Simulation summary

Formula & Symmetry & Method & Result \\
\hline
Ba$_{2}$B$_{3}$S$_{6}$Cl & P-6, hexagonal & HSE06 hybrid DFT & total magnetic moment per formula unit 0.00 μB \\
Ba$_{2}$Au(PO$_{4}$)$_{2}$ & C2/m, monoclinic & r2SCAN meta-GGA & total spin moment 0.00 μB per formula unit \\